DFT results

Ti₃Pt₃Zn₂ [Immm] | DFT-r2SCAN | free-carrier plasma frequency: 3.49 eV | root-mean-square Fermi velocity: 4.15 ×10⁵ m/s | electrical resistivity times electron MFP: 17.7 ×10⁻¹⁶ Ω m² | ħω_p,min: 2.26 eV | maximum Drude plasma frequency: 4.00 eV | ρλ product along the best axis: 13.6 ×10⁻¹⁶ Ω m²